Ni₂SiO₄ spinel
functional: TM
remark: doubtful
unit cell volume: 519.2 Å³
number of atoms in the cell: 56

NbRhPtZn (space group I4̄m2)
functional: SevenNet-0 (machine-learned potential)
conventional cell volume (8 atoms): 123.5 Å³

KAs (space group P2₁2₁2₁)
functional: DFT (r2SCAN)
unit cell volume (Z = 8): 501.6 Å³
volume per atom: 31.35 Å³

MgIn₂Sn₂ (space group C2/m)
functional: DFT (r2SCAN)
unit cell volume: 254.4 Å³
number of atoms in the cell: 10

In2TeSe (space group Fmmm)
functional: SCAN+rVV10
unit cell volume: 961.8 Å³
number of formula units Z: 8

ordered TiNiGe₀.₅Si₁.₅ (space group Pm)
functional: DFT (PBE)
unit-cell volume: 112.9 Å³
number of atoms in the cell: 8

BaZnCuSi (space group R3m)
functional: MS-B86bl
cell volume V (hexagonal axes): 270.0 Å³
number of atoms in the cell: 12

BaZn₂GaSn (space group I4mm)
functional: vdW-DF-cx
unit cell volume: 232.3 Å³
number of atoms in the cell: 10
volume per atom: 23.23 Å³

AsP (space group R3m)
functional: DFT-LDA
conventional cell volume (hexagonal axes): 107.9 Å³
number of atoms in the cell: 6

Hg₂Cd₅S₄Se₃ (space group R3m)
functional: PET-OMAD-S (machine-learned potential)
unit cell volume (hexagonal axes): 1106 Å³
number of formula units Z: 3

double perovskite LiBa₂ReO₆
functional: DFT (r2SCAN)
volume of the unit cell (40 atoms): 536.0 Å³
volume per atom: 13.40 Å³

Ti₅FeSb₂ (space group I4/mcm)
functional: DFT (r2SCAN)
unit cell volume: 556.2 Å³
number of atoms in the cell: 32

BaMn₂SiP (space group P4/mmm)
functional: DFT (r2SCAN)
unit cell volume: 211.1 Å³
number of atoms in the cell: 10
volume per atom: 21.11 Å³

NaBiSnS₄ (space group Pnma)
functional: DFT (r2SCAN)
cell volume V (28 atoms): 658.3 Å³

RbCl₂ (space group I4/mmm)
functional: hybrid DFT (HSE06)
unit cell volume (12 atoms): 465.0 Å³
volume per atom: 38.75 Å³

Y₃Pt₂AuZn₃ (space group P6̄2m)
functional: DFT (r2SCAN)
volume of the unit cell: 178.0 Å³
number of formula units Z: 1
volume per atom: 19.78 Å³